DFT results

HSE06 hybrid DFT run on beta-gallium(III) oxide (C2/m, No. 12), N dopant on an O site paired with an In dopant on a Ga site (N_{O}–In_{Ga}) finished: defect magnetic moment μ in the q = +1 state = 0 μB, defect magnetic moment μ in the q = 0 state = 1 μB, defect magnetic moment μ in the q = -1 state = 0 μB